DFT results

Q: What does DFT-r2SCAN give for monoclinic Cs2Rb3OsO6 in C2/m?
A: The average net Bader charge per Cs atom is 0.84 e, the average net Bader charge per Rb atom is 0.84 e, the average net Bader charge per Os atom is 2.71 e and the average net Bader charge per O atom is -1.15 e.

Task: estimate the DFT-r2SCAN result for tetragonal Sc2IrAuC in P4/mmm.
Answer: average net Bader charge per Sc atom 1.72 e, average net Bader charge per Ir atom -0.51 e, average net Bader charge per Au atom -1.42 e and average net Bader charge per C atom -1.50 e

Task: estimate the r2SCAN+rVV10 result for monoclinic NaAcSn2Br8 in P2/m.
Answer: average net Bader charge per Na atom 0.88 e, average net Bader charge per Ac atom 2.18 e, average net Bader charge per Sn atom 1.23 e and average net Bader charge per Br atom -0.69 e

Q: What does r2SCAN+rVV10 give for K3Na3MgCl8 in R-3m?
A: The average net Bader charge per K atom is 0.85 e, the average net Bader charge per Na atom is 0.88 e, the average net Bader charge per Mg atom is 1.74 e and the average net Bader charge per Cl atom is -0.87 e.

Task: estimate the DFT-r2SCAN result for HoMn2 in Fd-3m.
Answer: average net Bader charge per Ho atom 1.27 e and average net Bader charge per Mn atom -0.63 e

Task: estimate the DFT-r2SCAN result for CaLa3Cu2 in Pmc21.
Answer: average net Bader charge per Ca atom 1.22 e, average net Bader charge per La atom 0.83 e and average net Bader charge per Cu atom -1.86 e

Q: What does r2SCAN+rVV10 give for monoclinic C8H7NO2 in P2_1?
A: The average net Bader charge per C atom is 0.35 e, the average net Bader charge per H atom is 0.15 e, the average net Bader charge per O atom is -1.22 e and the average net Bader charge per N atom is -1.36 e.

Q: What does DFT-r2SCAN give for tetragonal V5MoAl2 in P-4m2?
A: The average net Bader charge per V atom is 0.28 e, the average net Bader charge per Mo atom is -1.38 e and the average net Bader charge per Al atom is -0.01 e.

Q: What does DFT-r2SCAN give for orthorhombic NbVMo3 in Cmcm?
A: The average net Bader charge per Nb atom is 0.51 e, the average net Bader charge per V atom is 0.68 e and the average net Bader charge per Mo atom is -0.40 e.

Task: estimate the DFT-r2SCAN result for orthorhombic Ca7HfN6 in Ibam.
Answer: average net Bader charge per Ca atom 1.41 e, average net Bader charge per Hf atom 2.10 e and average net Bader charge per N atom -2.00 e

Task: estimate the DFT-r2SCAN result for BaSr2Zn2 in C2/m.
Answer: average net Bader charge per Ba atom 0.93 e, average net Bader charge per Sr atom 0.72 e and average net Bader charge per Zn atom -1.18 e

Q: What does r2SCAN+rVV10 give for triclinic C15H15N3O2 in P-1?
A: The average net Bader charge per C atom is 0.23 e, the average net Bader charge per H atom is 0.10 e, the average net Bader charge per O atom is -1.23 e and the average net Bader charge per N atom is -0.83 e.

Q: What does DFT-r2SCAN give for CrAl14 in P42/mnm?
A: The average net Bader charge per Cr atom is -0.59 e and the average net Bader charge per Al atom is 0.04 e.

Q: What does DFT-r2SCAN give for Y2Ru3Sn5 in Ibam?
A: The average net Bader charge per Y atom is 1.70 e, the average net Bader charge per Ru atom is -0.99 e and the average net Bader charge per Sn atom is -0.08 e.

Q: What does r2SCAN+rVV10 give for triclinic C9H7FO2S in P-1?
A: The average net Bader charge per O atom is -1.38 e, the average net Bader charge per S atom is 2.63 e and the average net Bader charge per F atom is -0.70 e.

Task: estimate the DFT-r2SCAN result for SrPbHg2F8 in I-4m2.
Answer: average net Bader charge per Sr atom 1.73 e, average net Bader charge per Pb atom 1.63 e, average net Bader charge per Hg atom 1.36 e and average net Bader charge per F atom -0.76 e